First-principles data

scandium(III) telluride (P2₁/m), at 600 K
functional: r2SCAN+rVV10
median v_g of heat-carrying phonons along the κ_max direction: 1.4 km/s
median lifetime of heat-carrying phonons along the direction of highest thermal conductivity: 8.8 ps

V₈N (P4₂/mnm), at 600 K
functional: DFT-r2SCAN
median heat-carrier speed in the least thermally conductive direction: 2.2 km/s
median τ of heat-carrying phonons along the direction of lowest κ: 9.8 ps

KZnP (P6₃/mmc), at 600 K
functional: DFT-r2SCAN
median v_g of heat-carrying phonons along the κ_max direction: 2.1 km/s
median lifetime of heat-carrying phonons along the direction of highest thermal conductivity: 3.7 ps

RhSiTe₃ (R3̄), at 600 K
functional: r2SCAN+rVV10
median heat-carrier speed in the least thermally conductive direction: 1.1 km/s
median τ of heat-carrying phonons along the direction of lowest κ: 56 ps

Rb₂CuVS₄ (Fddd), at 600 K
functional: r2SCAN+rVV10
median heat-carrier speed in the least thermally conductive direction: 1.2 km/s
median τ of heat-carrying phonons along the direction of lowest κ: 6.2 ps

CoMnO₄ (Pmc2₁), at 600 K
functional: r2SCAN+U+rVV10
median heat-carrier speed in the least thermally conductive direction: 1.8 km/s
median τ of heat-carrying phonons along the direction of lowest κ: 18 ps

CmHCl2 (R3m), at 300 K
functional: r2SCAN+rVV10
median v_g of heat-carrying phonons along the κ_max direction: 2.0 km/s
median lifetime of heat-carrying phonons along the direction of highest thermal conductivity: 15 ps

YBiTe₃ (P2₁/m), at 600 K
functional: r2SCAN+rVV10
median heat-carrier speed in the least thermally conductive direction: 0.94 km/s
median τ of heat-carrying phonons along the direction of lowest κ: 22 ps

Sn₂WO₅ (P2₁/c), at 600 K
functional: r2SCAN+rVV10
median v_g of heat-carrying phonons along the κ_max direction: 1.6 km/s
median lifetime of heat-carrying phonons along the direction of highest thermal conductivity: 5.3 ps

Mg₂AlO₂(BO₃) (Pbam), at 600 K
functional: DFT-r2SCAN
median v_g of heat-carrying phonons along the κ_max direction: 4.1 km/s
median lifetime of heat-carrying phonons along the direction of highest thermal conductivity: 1.6 ps

BiAu₃O₆ (C2/m), at 300 K
functional: DFT-r2SCAN
median v_g of heat-carrying phonons along the κ_max direction: 1.9 km/s
median lifetime of heat-carrying phonons along the direction of highest thermal conductivity: 5.6 ps

La₂Ta₂O₇F₂ (C2/m), at 600 K
functional: DFT-r2SCAN
median heat-carrier speed in the least thermally conductive direction: 1.7 km/s
median τ of heat-carrying phonons along the direction of lowest κ: 5.2 ps

calcium tungstate (P2/c), at 300 K
functional: DFT-r2SCAN
median v_g of heat-carrying phonons along the κ_max direction: 2.2 km/s
median lifetime of heat-carrying phonons along the direction of highest thermal conductivity: 2.9 ps

BiCu₃O₂(SeO₃)₂I (Pmmn), at 300 K
functional: r2SCAN+rVV10
median heat-carrier speed in the least thermally conductive direction: 1.4 km/s
median τ of heat-carrying phonons along the direction of lowest κ: 15 ps

MnHC2O3 (P21/c), at 300 K
functional: DFT-r2SCAN
median group velocity of heat-carrying phonons: 2.7 km/s

Ga₄B₆O₁₅ (R3), at 600 K
functional: DFT-r2SCAN
median v_g of heat-carrying phonons along the κ_max direction: 3.1 km/s
median lifetime of heat-carrying phonons along the direction of highest thermal conductivity: 5.8 ps

GaSiPS (P3m1), at 300 K
functional: r2SCAN+rVV10
median v_g of heat-carrying phonons along the κ_max direction: 2.7 km/s
median lifetime of heat-carrying phonons along the direction of highest thermal conductivity: 52 ps

CsSmMnSe₃ (Cmcm), at 600 K
functional: r2SCAN+rVV10
median heat-carrier speed in the least thermally conductive direction: 1.1 km/s
median τ of heat-carrying phonons along the direction of lowest κ: 7.5 ps

α-CoV2O6 (C2/m), at 600 K
functional: r2SCAN+U
median heat-carrier speed in the least thermally conductive direction: 1.9 km/s
median τ of heat-carrying phonons along the direction of lowest κ: 0.57 ps

AgMg(CO₃)₂ (P1̄), at 600 K
functional: DFT-r2SCAN
median heat-carrier speed in the least thermally conductive direction: 1.8 km/s
median τ of heat-carrying phonons along the direction of lowest κ: 3.4 ps

BeB₂C₂ (Pmmn), at 600 K
functional: DFT-r2SCAN
median v_g of heat-carrying phonons along the κ_max direction: 8.0 km/s
median lifetime of heat-carrying phonons along the direction of highest thermal conductivity: 4.3 ps